First-principles data

crystal, symmetry, system, method, "static ω_min in the superlattice (300 K, SCPH, PBEsol-corrected MLIP) [cm-1]", static frequency ω of the lowest-lying unit-cell-doubling phonon at T = 300 K by SCPH on a PBEsol-corrected potential [cm-1], static SCPH frequency of the lowest Γ-point optical mode at 300 K with a PBEsol-corrected potential [cm-1], static frequency ω of the lowest-lying q = 0 optical phonon (if a polar mode) at T = 300 K by SCPH on a PBEsol-corrected potential [cm-1], "degree of anharmonicity σ at 300 K from SCPH, as relaxed with a machine-learning potential corrected to PBEsol", SCPH volume V at T = 300 K using an interatomic potential corrected to PBEsol [Å^3/atom]
cubic perovskite CaCl3Cs, Pm-3m, temperature: 300, "self-consistent phonons (a learned potential corrected by PBEsol, on DFT's structure as the potential relaxed it when warm)", 23, 23, 51, 51, 0.35, 31.35
CsNa2O4Rb, P-3m1, temperature: 300, "self-consistent phonons (a learned potential corrected by PBEsol, on DFT's structure as the potential relaxed it when warm)", 28, 28, 44, 44, 0.39, 17.95